1. ErPd2Si2 (space group I4/mmm): DFT-r2SCAN zz component of the Pd electric-field-gradient tensor in its principal axis system 1.15 ×10²¹ V/m², EFG asymmetry parameter η at the Pd site 0.00, magnitude of the Pd quadrupole coupling constant 18.3 MHz, highest nuclear quadrupole resonance frequency of palladium 5.50 MHz, zz component of the Si electric-field-gradient tensor in its principal axis system 0.38 ×10²¹ V/m², EFG asymmetry parameter η at the Si site 0.00
2. RbK2Cs3S6 (space group No. 44): MACE-MPA-0 (machine-learned potential) (remark: doubtful: it relaxed to a cell whose proportions differ from the given one's by over 8%) formation enthalpy -0.9 eV per atom